DFT results

According to r2SCAN + spin-orbit coupling, Cu2SnSe2S (space group Cmc21) (remark: The undoped crystal's own electrons and holes change the coefficient by 10 μV/K or more up to 10¹⁹ per cm³ at 300 K, up to 10²⁰ at 600 K and up to 10²⁰ at 900 K, and the second set's often at heavier doping and lower temperature too. Those values, of which some even have their sign reversed, hang on the gap, and on giving electrons and holes the same relaxation time. r2SCAN usually makes a gap too narrow. HSE06 gives these bands a gap of 0.43 eV) has a σ/τ at zero doping and T = 300 K of 0.65 ×10¹⁸ per Ω m s, a σ/τ at zero doping and T = 600 K of 2.0 ×10¹⁸ per Ω m s and a σ/τ at zero doping and T = 900 K of 4.1 ×10¹⁸ per Ω m s.